Calculated properties

[GGA-PBEsol] L12 Pt3In (space group Pm-3m): cell volume (4 atoms) = 63.63 Å³